Calculated properties

NbNi2Zn (Fm-3m) | r2SCAN | bulk modulus B 196 GPa
orthorhombic IrTa₆W₅ (Immm, no. 71) | r2SCAN | shear modulus of elasticity 114 GPa | modulus of elasticity in tension 298 GPa | Poisson's coefficient ν 0.31 | D_calc 18.3 g/cm³ | bulk modulus B 267 GPa | universal anisotropy factor AU 0.07
orthorhombic La₂LiS₅Sc (Cmc2₁, no. 36) | r2SCAN | ΔHf -2.25 eV/atom
rhombohedral N₂NbRuZr (R3m, no. 160) | r2SCAN | ΔHf -0.90 eV/atom